Calculations on rock-salt MgO (100) covered by L12 ScRh$_{3}$ (100) with r2SCAN+rVV10 (remark: this method failed a lab check: work of separation) yield a work of separation of 1.11 J/m².

With r2SCAN+rVV10, we obtain for bilayer Bi3Se4 (remark: this method failed a lab check: work of separation) a work of separation of 0.312 J/m².

With r2SCAN+rVV10, we obtain for Fm-3m Ba2MgWO6(111) on R-3 CaPdF6(01-12) a work of separation of 1.10 J/m², a shortest distance across of 1.96 Å and an interface dipole of -2.67 eV.

With r2SCAN+rVV10, we obtain for tetragonal CuGaS$_{2}$ (101) covered by cubic ErAuSn (110) a work of separation of 1.34 J/m², a shortest distance across of 2.44 Å and an interface dipole of -0.793 eV.

Calculations on cubic PoO$_{2}$ (111) covered by cubic K$_{2}$O (111) with r2SCAN+rVV10 yield a work of separation of 0.423 J/m², a shortest distance across of 2.77 Å and an interface dipole of -2.09 eV.

Calculations on hexagonal ZnO (10-10) covered by rock-salt TmN (100) with r2SCAN+rVV10 yield a work of separation of 1.70 J/m², a shortest distance across of 2.05 Å and an interface dipole of -1.11 eV.

Calculations on tetragonal BaSrTi$_{2}$O$_{6}$ (110) [perovskite (100)] covered by tetragonal Zr$_{3}$Si (100) with r2SCAN+rVV10 (remark: this method failed a lab check: work of separation) yield a work of separation of 2.94 J/m².

With r2SCAN+rVV10, we obtain for hexagonal Ti$_{5}$Si$_{3}$ (0001) covered by hexagonal La (0001) a work of separation of 2.60 J/m², a shortest distance across of 2.83 Å and a contact potential of -1.05 eV.